r²SCAN0 gives monoclinic CrP₄ in C2/c a Debye temperature θ_D of 642 K.